Simulation summary

Task: estimate the r²SCAN result for monoclinic MoTa<sub>6</sub>W<sub>2</sub> in C2/m.
Answer: formation enthalpy -0.07 eV/atom

Q: What does r²SCAN give for hexagonal Ge<sub>4</sub>Zr<sub>5</sub> in P6<sub>3</sub>/mcm?
A: The formation enthalpy is -0.89 eV/atom.

Q: What does r²SCAN give for orthorhombic Cd<sub>6</sub>SSe<sub>2</sub>Te<sub>3</sub> in Pmm2?
A: The formation enthalpy is -0.65 eV/atom.

Q: What does r²SCAN give for IrAu3Zn6 in P21/m?
A: The formation enthalpy is -0.20 eV/atom.